crystal  symmetry  method  result
orthorhombic Zn2IrPd5  Cmmm  PBEsol  unit cell volume (16 atoms) 226.2 Å³; volume per atom 14.14 Å³
orthorhombic CaS2 (calcium disulfide)  Immm  r²SCAN+D3(BJ)  volume of the conventional unit cell 138.5 Å³; number of formula units Z 2
HfSeTe  I212121  optB88-vdW  volume of the conventional unit cell 415.3 Å³; number of formula units Z 4
MgZrBi  P4/nmm  SG4  conventional cell volume 142.9 Å³; number of formula units Z 2
triclinic PN2Br5  P1  rVV10  cell volume (Z = 1) 239.5 Å³; volume per atom 29.94 Å³
cubic Rb2KYF6  Fm-3m  r²SCAN  cell volume V 808.0 Å³; number of formula units Z 4
Al2S2Te  I41md  LDA  unit cell volume (20 atoms) 481.7 Å³
orthorhombic NaN3 (sodium azide)  Pnnm  r²SCAN  volume of the conventional unit cell 110.9 Å³; number of atoms in the cell 8; volume per atom 13.86 Å³